compound & space group & theory & result \\
\hline
SrAg$_{3}$Sn & Cm & DFT-r2SCAN & convex hull distance ΔE$_{hull}$ 97 meV atom⁻¹; cohesive energy of the solid 2.98 eV atom⁻¹; DOS at E$_{F}$ 0.36 per eV per atom; γ$_{band}$ 4.20 mJ/(mol K²); volumetric mass density 7.13 g/cm^3; ΔH$_{f}$ (incl. SOC) -0.249 eV atom⁻¹ \\
K$_{3}$ZnNp$_{2}$O$_{9}$ & P$\bar{3}$m1 & DFT-r2SCAN & convex hull distance ΔE$_{hull}$ 77 meV atom⁻¹; cohesive energy of the solid 5.03 eV atom⁻¹; DOS at E$_{F}$ 0.74 per eV per atom; γ$_{band}$ 26.4 mJ/(mol K²); volumetric mass density 6.23 g/cm^3; ΔH$_{f}$ (incl. SOC) -2.519 eV atom⁻¹ \\
RuPd$_{12}$Pt$_{3}$ & P4/mmm & DFT-r2SCAN & convex hull distance ΔE$_{hull}$ 40 meV atom⁻¹; cohesive energy of the solid 4.51 eV atom⁻¹; DOS at E$_{F}$ 1.31 per eV per atom; γ$_{band}$ 49.6 mJ/(mol K²); volumetric mass density 13.58 g/cm^3; ΔH$_{f}$ (incl. SOC) 0.015 eV atom⁻¹ \\
Cu$_{2}$RhBr$_{6}$ & C2/m & r²SCAN+rVV10 & convex hull distance ΔE$_{hull}$ 25 meV atom⁻¹; cohesive energy of the solid 3.01 eV atom⁻¹; DOS at E$_{F}$ 0.55 per eV per atom; γ$_{band}$ 11.70 mJ/(mol K²); volumetric mass density 5.49 g/cm^3 \\
Sc$_{2}$IrGe$_{3}$ & Cm & DFT-r2SCAN & convex hull distance ΔE$_{hull}$ 105 meV atom⁻¹; cohesive energy of the solid 5.18 eV atom⁻¹; DOS at E$_{F}$ 0.49 per eV per atom; γ$_{band}$ 6.96 mJ/(mol K²); volumetric mass density 7.82 g/cm^3; ΔH$_{f}$ (incl. SOC) -0.707 eV atom⁻¹ \\
LaTiPt$_{2}$Al & I$\bar{4}$m2 & DFT-r2SCAN & convex hull distance ΔE$_{hull}$ 7 meV atom⁻¹; cohesive energy of the solid 5.81 eV atom⁻¹; DOS at E$_{F}$ 0.94 per eV per atom; γ$_{band}$ 11.05 mJ/(mol K²); volumetric mass density 9.99 g/cm^3; ΔH$_{f}$ (incl. SOC) -1.099 eV atom⁻¹ \\
KIrSi & P4/nmm & r²SCAN+rVV10 & convex hull distance ΔE$_{hull}$ 4 meV atom⁻¹; cohesive energy of the solid 4.92 eV atom⁻¹; DOS at E$_{F}$ 0.13 per eV per atom; γ$_{band}$ 0.93 mJ/(mol K²); volumetric mass density 6.23 g/cm^3; ΔH$_{f}$ (incl. SOC) -0.453 eV atom⁻¹ \\
ThCuPO & P4/nmm & DFT-r2SCAN & convex hull distance ΔE$_{hull}$ 0.0 meV atom⁻¹; cohesive energy of the solid 6.20 eV atom⁻¹; DOS at E$_{F}$ 0.03 per eV per atom; γ$_{band}$ 0.32 mJ/(mol K²); volumetric mass density 9.04 g/cm^3; ΔH$_{f}$ (incl. SOC) -2.181 eV atom⁻¹ \\